{"compound": "AlGeO3", "space_group": "P-31m", "system": "(10-10) surface, ending in AlO2 over Ge2O2, from the bulk band edges", "method": "hybrid DFT (HSE06)", "surface ionization potential [eV]": 7.53}
{"compound": "Ba3AlO4F", "space_group": "Pnma, orthorhombic", "system": "(011) surface plane, top layer F, then Ba, from the bulk band edges", "method": "hybrid DFT (HSE06)", "surface ionization potential [eV]": 4.37}
{"compound": "Ag3CuIn4Te8", "space_group": "P-4", "system": "(101) surface, ending in Te over Te, 2 In, Te, Te and 2 In, from the bulk band edges", "method": "r²SCAN+rVV10", "surface ionization potential [eV]": 5.11}
{"compound": "MgZn2Cl6", "space_group": "Pmmn", "system": "(001) surface", "method": "r²SCAN+rVV10", "surface ionization potential [eV]": 8.15}
{"compound": "ordered SrTe0.75Se0.25", "space_group": "P2/c, monoclinic", "system": "(010) surface plane, top layer Sr2Te2, then Sr2TeSe, from the bulk band edges", "method": "hybrid DFT (HSE06)", "surface ionization potential [eV]": 5.06}
{"compound": "Li3PO4", "space_group": "I-42m, tetragonal", "system": "(101) surface plane", "method": "DFT (r2SCAN)", "surface ionization potential [eV]": 6.07}
{"compound": "Sc2TeS2", "space_group": "Immm", "system": "(011) surface, ending in S over Sc, from the bulk band edges", "method": "r²SCAN+rVV10", "surface ionization potential [eV]": 5.61}
{"compound": "AlVW2O8", "space_group": "P2/c", "system": "(010) surface, ending in 4 O over AlV, from the bulk band edges", "method": "r²SCAN+U", "surface ionization potential [eV]": 4.89}
{"compound": "ThS2", "space_group": "Fm-3m, cubic", "system": "(110) surface plane, film 11.7 angstroms in thickness", "method": "DFT (PBEsol)", "surface ionization potential [eV]": 4.72}
{"compound": "orthorhombic MgSiN2", "space_group": "Pna21, orthorhombic", "system": "(100) surface plane, top layer N, then MgSi, N and N, from the bulk band edges", "method": "hybrid DFT (HSE06)", "surface ionization potential [eV]": 6.20}
{"compound": "C4H12CaO10", "space_group": "P-1, triclinic", "system": "(010) surface plane, top layer H, then H and H, from the bulk band edges", "method": "r²SCAN+rVV10", "surface ionization potential [eV]": 5.70}
{"compound": "CrTiWO6", "space_group": "P42nm, tetragonal", "system": "(110) surface plane, top layer O (out of 3 O), then 2 O (out of 3 O) and Cr2Ti2W2O6, from the bulk band edges", "method": "hybrid DFT (HSE06)", "surface ionization potential [eV]": 6.18}